Calculated properties

formula, symmetry, case, experiment, method, remark, result
MoSi2(001)/Bi2O2Se(103) interface, -, -, -, r²SCAN+rVV10, this method failed a lab check: work of separation, ideal work of separation (W_sep) 1.79 J/m²
RbNa2MoO4, #121, -, -, r²SCAN+U, -, ΔHf -1.95 eV/atom
Ba3Mg4Zn2Sb6, #157, [11-20] axis strained uniaxially by -0.8%, -, r2SCAN, -, cell volume per atom 31.3 Å3/atom
C30H30N8O6, #2, -, -, r²SCAN+rVV10, -, effective mass of holes at 21° to the a-axis 23 m_0; effective mass of holes in a direction inclined at 14° to [1−10] 28 m_0
Ag4CdSi2S7, #9, -, -, r2SCAN, -, electron effective mass for density of states calculations 0.24 m_0; effective density of states at the conduction band edge at 300 K 3e+18 per cm³; splitting between the lowest and second-lowest conduction bands 0.90 eV; mh* 1.4 m_0; hole density-of-states effective mass 2.5 m_0; VB effective density of states at 300 K 1e+20 per cm³
Ac2O3, P-3m1, at 300 K, -, r2SCAN, -, lattice contribution to the thermal conductivity parallel to a 3.9 W/mK; κL along b 3.9 W/mK; lattice thermal conductivity κl in the c direction 3.5 W/mK
FeNi2Ge2As, #62, -, -, r2SCAN, -, largest local moment 1.89 Bohr magnetons; magnetization 0.00 T; absolute spin polarisation at the Fermi level 0.00 %; ferromagnetic stabilization energy relative to the lowest competing magnetic order -47.1 meV per magnetic atom
Ge(SO3)2, #14, "substitutional chlorine impurity at the oxygen site (Cl_O), 4e Wyckoff site, (x, y, z) = (0.3, 0.72, 0.59)", -, HSE06, -, trap level Et − Ev (+1/0) 2.67 eV; trap depth Ec − Et (+1/0) 2.40 eV; trap level Et − Ev (0/-1) 4.03 eV; trap depth Ec − Et (0/-1) 1.04 eV
Pt2CuAu, R-3m, -, -, r2SCAN, -, "Re εr at 633 nm wavelength -13; optical dielectric constant (imaginary part, 633 nm) 20"
hexagonal CdS(10-10)/BaZnOS(110) interface, -, -, -, r²SCAN+rVV10, -, ideal work of separation (W_sep) 0.931 J/m²; shortest nearest-neighbor distance across the interface 2.27 Å; dipole-induced potential shift at the interface 0.708 eV
Pr4O4Se3, #38, -, -, r2SCAN, -, phonon free energy Fph(50 K) 42 meV per atom; phonon free energy Fph(100 K) 38 meV per atom; phonon free energy Fph(200 K) 22 meV per atom; phonon free energy Fph(298 K) -4 meV per atom; phonon free energy Fph(600 K) -125 meV per atom; phonon free energy Fph(1000 K) -343 meV per atom
CdSc2S4 thiospinel, -, carriers: electrons, -, "a model fitted to full electron-phonon transport (PBEsol, on bands fitted to HSE06's)", -, "maximum n-type power factor (direction-averaged, from a model fitted to full matrix elements) 3.4 μW/(cm K²)"
Ta2Pt9Ag, #123, -, -, r2SCAN, -, EFG Vzz (Ta) -1.36 ×10²¹ V/m²; EFG asymmetry parameter η at the Ta site 0.00; absolute value of eQV_zz/h at the tantalum nucleus 104 MHz; highest nuclear quadrupole resonance frequency of tantalum 22.3 MHz; EFG Vzz (Ag) 3.53 ×10²¹ V/m²; EFG asymmetry parameter η at the Ag site 0.00
Ni3Se2(01-12)/MgB7(010) interface, -, -, -, r²SCAN+rVV10, this method failed a lab check: work of separation, ideal work of separation (W_sep) 2.31 J/m²
BaBiO(BO3), #62, "(100) face, BiO3B-terminated, with O beneath", -, r2SCAN, -, Δz of surface B (positive away from the slab center) -0.26 Å; Δz of surface Bi (positive away from the slab center) 0.04 Å
CaAl2SiO6, #9, "oxygen vacancy (V_O), Wyckoff position 4a (0.37, 0.22, 0.08)", -, DD-RSH-CAM, further charges may be stable, trap level Et − Ev (+2/+1) 5.50 eV; trap depth Ec − Et (+2/+1) 3.21 eV; trap level Et − Ev (+1/0) 5.50 eV; trap depth Ec − Et (+1/0) 3.21 eV
Y3TaN4, #65, -, -, r2SCAN, -, net magnetization 0.00 Bohr magnetons per atom
AgCuZnSnTe4, #82, "substitutional aluminum impurity at the tin site (Al_Sn), at the allowed chemical potentials that minimize its formation energy", -, r²SCAN+rVV10 with HSE06 band edges, -, defect formation energy at mid-gap 0.13 eV
LaCoSeO6, #149, "(11-20) face, O-terminated, with O and O beneath", -, r²SCAN+U, -, calculated Eg(surface) 2.11 eV
ZnIn2Te3Se, #1, -, -, r²SCAN+rVV10, -, 24 component of the elastic stiffness tensor in Voigt notation 3.3 GPa; 25 component of the elastic stiffness tensor in Voigt notation 0.0 GPa; 26 component of the elastic stiffness tensor in Voigt notation -3.1 GPa; 34 component of the elastic stiffness tensor in Voigt notation 3.2 GPa; 35 component of the elastic stiffness tensor in Voigt notation 3.0 GPa; 36 component of the elastic stiffness tensor in Voigt notation -0.9 GPa
Pr5Si2O8(SeO3)3F, #2, "substitutional zirconium impurity at the praseodymium site (Zr_Pr), Wyckoff 2i, at 0.35 0.47 0.26 in direct coordinates", -, HSE06, 4f levels left out, trap level Et − Ev (+1/-1) 3.41 eV; trap depth Ec − Et (+1/-1) 2.17 eV
Ag3CuAl6, #156, -, -, EAM (force field), without LO-TO splitting, highest Γ-point phonon frequency 283 cm-1
Sn2HfPbO6, #146, -, -, r²SCAN+rVV10, -, cell volume per atom 17.4 Å3/atom
LaGe3N5, #19, -, -, r²SCAN with spin–orbit coupling, -, spin-orbit-induced spin splitting in the valence band 0.00 meV; spin-orbit-induced spin splitting in the conduction band 0.00 meV
BaSr2SnS4, Imma, -, -, r²SCAN+rVV10, -, ΔHf -1.92 eV/atom
Ag2MnSnS4, #82, "substitutional aluminum impurity at the tin site (Al_Sn), sublattice concentration 1/4", undoped Ag2MnSnS4 (monoclinic): band gap 2.0 eV, r²SCAN+rVV10, -, calculated largest energy gap near the Fermi level 1.141 eV; calculated occupied-unoccupied gap 0.000 eV
ordered Na0.5Li1.5PbO3, #12, -, -, HSE06, -, calculated VBM–CBM gap 2.85 eV
Sn2In2Te5, #164, ordered P-3m1 structure with 0% unlike-atom pairs, -, MACE-MPA-0 (machine-learned potential), doubtful: it includes the strain energy of another functional's geometry, energy measured from that of the P-3m1 ordering with an unlike-pair fraction of 29% 2.461 meV per atom
C4H4F3LiO6S, P21/c, -, -, r²SCAN+rVV10, -, me* 6.20 m_0
Hg3BrF, Imm2, -, -, r²SCAN+rVV10 shifted to the HSE06 gap, -, calculated blueshift of the absorption onset from the bandgap 0.09 eV; photovoltaic efficiency limit of a 0.5 μm film from direct optical transitions 29.1 %
magnesium orthovanadate, #166, "substitutional tin impurity at the vanadium site (Sn_V), sublattice concentration 1/4", -, HSE06, doubtful: it includes the strain energy of another functional's geometry, ΔE_sub 6.66 eV
Sr2MnNbO6, #87, -, -, r²SCAN+U, -, "Pugh's ratio B/G 1.97; longitudinal wave speed cL 6.87 km s⁻¹; S-wave velocity VS 3.78 km s⁻¹; Debye sound velocity vD 4.22 km s⁻¹; θD 541 K; κL,min 1.5 W/mK"